DFT results

r2SCAN+rVV10 predicts that half-Heusler YNiSb has a conventional cell volume of 250.8 Å³, a number of atoms in the cell of 12 and a volume per atom of 20.90 Å³.

rSCAN gives CsCl-type TlI in Pm-3m a cell volume (Z = 1) of 76.44 Å³.

PET-OMat-S+D3(BJ) (machine-learned potential) predicts that κ-alumina has a conventional cell volume of 363.2 Å³, a number of atoms in the cell of 40 and a volume per atom of 9.081 Å³.

LDA predicts that ordered Cd₀.₅Hg₀.₅O in P4/mmm has a cell volume of 53.03 Å³, a number of atoms in the cell of 4 and a volume per atom of 13.26 Å³.

PBE+U predicts that FeVCrO₄ in Imma has a unit cell volume (Z = 4) of 315.8 Å³ and a volume per atom of 11.28 Å³.

r²SCAN gives ZrMoN₂ in Pnma a unit cell volume (Z = 4) of 176.3 Å³.

GGA-PBEsol gives YMgAl₄ in F4̄3m a cell volume (24 atoms) of 463.3 Å³.

r2SCAN+D4 predicts that tetraarsenic tetrasulfide in C2/c has a cell volume V of 813.1 Å³ and a number of atoms in the cell of 32.

PET-OMAD-S (machine-learned potential) predicts that Sc2TaNbSe8 in C2 has a cell volume of 530.1 Å³ and a number of formula units Z of 2.

r²SCAN gives germanium carbide in I4̄m2 a conventional cell volume of 247.1 Å³, a number of atoms in the cell of 20 and a volume per atom of 12.35 Å³.

r²SCAN predicts that LiAlSi3 in Pnma has a unit cell volume of 372.8 Å³ and a number of atoms in the cell of 20.

PET-OMat-S (machine-learned potential) gives Ru5Ir3Ag2 in Cmmm a volume of the unit cell (20 atoms) of 294.3 Å³.

MACE-MPA-0 (machine-learned potential) gives ZnCdC₂O₆ in R3̄ a unit cell volume (hexagonal axes) of 326.7 Å³, a number of formula units Z of 3 and a volume per atom of 10.89 Å³.

r²SCAN gives NaLiS₂O₇ in P1 a unit-cell volume (Z = 1) of 150.8 Å³.

r²SCAN gives BaLaGe₂ in Cmcm a unit-cell volume of 489.3 Å³ and a number of atoms in the cell of 16.

rVV10 predicts that cinnabar-type mercuric oxide has a cell volume V (Z = 3) of 102.4 Å³.